1. CaMg3 (space group Fm-3m): PET-MAD-S 1.6 (machine-learned potential) volume of the conventional unit cell 418.2 Å³, number of formula units Z 4, volume per atom 26.14 Å³
2. molybdenum diselenide (MoSe2) (space group P31m): r2SCAN+rVV10 volume of the unit cell 190.4 Å³, number of atoms in the cell 9, volume per atom 21.16 Å³
3. Nb2Se5 (space group Pmmn): DFT-PBEsol unit cell volume 407.9 Å³, number of atoms in the cell 14
4. RbHSeO3 (space group P-1): DFT-r2SCAN unit cell volume (12 atoms) 188.9 Å³
5. LaGdAgSbTe2 (space group Cmcm): DFT-r2SCAN unit cell volume 722.2 Å³, number of atoms in the cell 24
6. MoV2 (space group Fd-3m): PET-OMAD-S (machine-learned potential) unit cell volume 330.6 Å³, number of formula units Z 8
7. LaNiN2 (space group P4/mmm): DFT-PBEsol cell volume 50.90 Å³, number of formula units Z 1
8. As2Te2S (space group P-1): r2SCAN+rVV10 cell volume (10 atoms) 295.4 Å³
9. CoPd3GeSi3 (space group Pm): DFT-PBEsol unit cell volume (8 atoms) 112.9 Å³
10. Zr4V4SiGe3 (space group Pm): HISS unit cell volume (12 atoms) 197.1 Å³
11. Hg2Zn2SSe3 (space group R3m): DFT-r2SCAN cell volume V (hexagonal axes) 602.9 Å³, number of formula units Z 3
12. Al4GeO8 (space group C2/m): DFT-HSE06 volume of the unit cell (26 atoms) 256.4 Å³
13. BaAuAgGe2 (space group F222): PET-OMat-S (machine-learned potential) unit cell volume (Z = 4) 471.8 Å³
14. Ru2BeSi (space group Fm-3m): DFT-r2SCAN volume of the unit cell 184.6 Å³, number of formula units Z 4
15. Ba2Ca2Ni13 (space group R-3m): DFT-r2SCAN unit cell volume (hexagonal axes) 998.6 Å³, number of atoms in the cell 51, volume per atom 19.58 Å³
16. Mg2ZnS3 (space group Cc): r2SCAN+rVV10 unit cell volume (Z = 4) 512.9 Å³
17. NbV3O10 (space group Pm): r2SCAN+D3(BJ) unit cell volume (14 atoms) 160.8 Å³, volume per atom 11.49 Å³
18. Ge3Si (space group P-4m2): SevenNet-l3i5 (machine-learned potential) cell volume 91.26 Å³, number of formula units Z 1
19. α-carbon tetrafluoride (space group C2/c): r2SCAN+D3(BJ) unit-cell volume (20 atoms) 252.8 Å³
20. HfCoGe (space group Pnma): DFT-r2SCAN volume of the conventional unit cell 181.3 Å³, number of formula units Z 4
21. Cu2AlSi2 (space group P-3m1): DFT-PBEsol conventional cell volume 72.33 Å³, number of formula units Z 1
22. PbCdSTe (space group R3m): vdW-DF-cx volume of the conventional unit cell (hexagonal axes) 644.9 Å³, number of atoms in the cell 24
23. alpha-vanadium pentoxide (space group Pmmn): DFT-r2SCAN unit cell volume (Z = 2) 178.4 Å³
24. Ni2HfSi (space group Pmma): DFT-r2SCAN unit cell volume (8 atoms) 106.9 Å³, volume per atom 13.36 Å³
25. YFeNiPt3 (space group P-6m2): SevenNet-0 (machine-learned potential) cell volume (6 atoms) 102.1 Å³
26. Pb7ZrSn8Te16 (space group C2/m): r2SCAN+rVV10 cell volume V 2082 Å³, number of formula units Z 2
27. ScNb3O6 (space group P6322): HSEsol volume of the conventional unit cell (Z = 2) 230.2 Å³
28. ScTaOs2 (space group Fm-3m): DFT-r2SCAN cell volume V 256.8 Å³, number of formula units Z 4
29. K4Cu3CdF12 (space group Im-3m): r2SCAN+U cell volume 556.4 Å³, number of formula units Z 2, volume per atom 13.91 Å³
30. TlOsF6 (space group R-3m): DFT-r2SCAN unit-cell volume (hexagonal axes, 24 atoms) 405.6 Å³
31. ZnInGaTe4 (space group I-4): DFT (LDA) cell volume V 420.2 Å³, number of formula units Z 2
32. Ca4SiGe7 (space group R3m): PET-OMat-S (machine-learned potential) volume of the unit cell (hexagonal axes) 873.9 Å³, number of formula units Z 3